Computed values

* AlPd9Ta2 (P4/mmm): DFT (r2SCAN) absorption of a small sphere in water (400 to 700 nm) 8.6 μm²/μm³, absorption of a small sphere in water (700 to 1350 nm) 2.3 μm²/μm³